Calculated properties

Compound & Symmetry & Method & Remark & Total spin moment per formula unit [μB] \\
\hline
CuFePO4 & Pnma, #62 & PBE+U & another spin order may be lower & 4.00 \\
ε-Fe3N & - & DFT (PBEsol) & - & 5.72 \\
Cu5V12O30 & C2/m, #12 & r2SCAN meta-GGA & the magnetic order is undecided & 5.00 \\
BaLaNiAsO6 & Cm, #8 & DFT (PBEsol) & another spin order may be lower & 2.0 \\
Mn6S4SeTe & Cm, #8 & HSE06 hybrid DFT & not the ground state & 30.0 \\
Fe3CoNi & P4mm, #99 & vdW-DF-C09 & another spin order may be lower & 8.13 \\
Sr2GaSbO6 & R-3 & r²SCAN+rVV10 & - & 0.00 \\
PdNi2Al & P4/mmm, #123 & DFT (PBEsol) & another spin order may be lower & 0.6 \\
RuFe & Pm-3m, #221 & DFT (PBE) & other calculations of this phase find no net moment & 3.01 \\
Ru7C & P6_3/mmc, #194 & r2SCAN meta-GGA & - & 0.00 \\
MnFeCoPd & Amm2 & DFT (PBEsol) & another spin order may be lower & 8.78 \\
Ruddlesden-Popper Sr3Fe2O6 & I4/mmm & r2SCAN meta-GGA & - & 0.00 \\
CoAg3Cu2 & P4mm & DFT-LDA & another spin order may be lower & 1.51 \\
ScNiCoIn & F-43m, #216 & DFT (PBEsol) & other calculations of this phase find no net moment & 0.84 \\
Y5SbTe4 & I4/mmm & r2SCAN meta-GGA & - & 0.00 \\
EuNiIn2 & Cmcm, #63 & r2SCAN meta-GGA & - & 7.10 \\
MgTcO3 & R3c, #161 & HSE06 hybrid DFT & - & 0.00 \\
MgSc2S4 & Fd-3m & r²SCAN+rVV10 & - & 0.00 \\
KNaTeO4 & Pmc21 & r2SCAN meta-GGA & - & 0.00 \\
RbNaPuF6 & P-31c, #163 & r²SCAN+U & - & 4.00 \\
BaMgGeS4 & I-4, #82 & r2SCAN meta-GGA & - & 0.00 \\
Ti5MoSb2 & P-4m2, #115 & r2SCAN meta-GGA & - & 3.80 \\
skutterudite CeRu4P12 & - & HSEsol & in its own antiferromagnetic order & 0.00 \\
NdP & Fm-3m, #225 & r2SCAN meta-GGA & other calculations of this phase find no net moment & 3.0 \\